## SrSn2Cl6·5H2O [C2/c], antisite O on the Cl sublattice (O_Cl), site 8f at 0.14 0.17 0.96
r²SCAN+rVV10 with HSE06 band edges results
transition level above valence band (+1/-1): 1.47 eV
transition level below conduction band (+1/-1): 3.35 eV

## defect chalcopyrite zinc gallium sulfide [I-4], Li at the Zn position (Li_Zn)
r²SCAN with HSE06 band edges results
remark: further charges may be stable
transition level above valence band (0/-1): 0.65 eV
transition level below conduction band (0/-1): 2.89 eV

## BeZn3Se4 [I-42m], Zn vacancy defect (Vac_Zn), site 2a at 0 0 0
HSE06 results
transition level above valence band (-1/-2): 0.85 eV
transition level below conduction band (-1/-2): 2.12 eV

## amorphous Si3N4, S on Si's site, mean over sites
r2SCAN results
remark: the same calculation in HSE06 failed its lab check in oxides; a learned potential made the glass
transition level above valence band (+2/+1): 0.33 eV
transition level above valence band (+1/0): -0.13 eV
transition level above valence band (0/-1): 2.09 eV
transition level above valence band (+2/0): 0.10 eV

## melt-quenched amorphous indium-oxygen (40 at.% In and 60 at.% O), C in an interstitial position (C_i), mean over sites
HSE06 results
remark: this method failed its lab check; a learned potential made the glass; only 1 of 5 sites gave a value
transition level above valence band (0/-2): 3.31 eV
transition level below conduction band (0/-2): -1.12 eV

## half-Heusler NbRuSb [F-43m], interstitial H
r²SCAN with HSE06 band edges results
transition level above valence band (+1/0): 1.01 eV
transition level below conduction band (+1/0): 0.00 eV

## AlGaP2 [I-42d], Mg at the Ga position (Mg_Ga)
r²SCAN with HSE06 band edges results
transition level above valence band (0/-1): 0.08 eV
transition level below conduction band (0/-1): 2.20 eV

## alpha-quartz silicon(IV) oxide, Cd at the Si position (Cd_Si)
HSE06 results
transition level above valence band (-1/-2): 3.27 eV
transition level below conduction band (-1/-2): 4.54 eV

## lithium tetrafluoroaurate (LiAuF4) [C2/c], antisite Au on the Li sublattice (Au_Li)
HSE06 results
remark: further charges may be stable
transition level above valence band (+2/+1): 0.01 eV
transition level below conduction band (+2/+1): 4.33 eV
transition level above valence band (+1/0): 2.24 eV
transition level below conduction band (+1/0): 2.09 eV

## Cd4SeS3 [R3m], N at the Se position (N_Se)
r²SCAN+rVV10 with HSE06 band edges results
remark: further charges may be stable
transition level above valence band (0/-1): 0.53 eV
transition level below conduction band (0/-1): 1.18 eV

## Be2Na4K2O5 [P4_2/mnm], Mg at the Na position (Mg_Na), site 4e at 0 0 0.23
HSE06 results
remark: further charges may be stable
transition level above valence band (+1/0): 4.00 eV
transition level below conduction band (+1/0): 0.14 eV

## CdHgO2 [C2/m], antisite Hg on the Cd sublattice (Hg_Cd)
r²SCAN with HSE06 band edges results
remark: The perfect crystal gains by a distortion that a defect or a carrier set off in another calculation, so it is probably unstable at 0 K, and these numbers are for the undistorted form
transition level above valence band (+1/0): 0.33 eV
transition level below conduction band (+1/0): 1.61 eV